Computed values

TeSe in P1 was studied in QSGW with the vertex, where its bandgap E_g (QSGW + vertex) equals 1.11 eV and its minimum vertical gap E_g,dir at the vertex-corrected QSGW level equals 1.17 eV. As measured, Se0.5Te0.5 (alloy, P3121) has an optical gap of 0.75 eV (approximate, nominal composition, optical absorption).